Calculated properties

According to r²SCAN+rVV10, CsNaAs$_{2}$ (No. 20) has a magnetic moment of 0.00 μ_B/atom.

According to r²SCAN+rVV10, TcAl4ZnS8 (R-3m) has a magnetic moment of 0.07 μ_B/atom.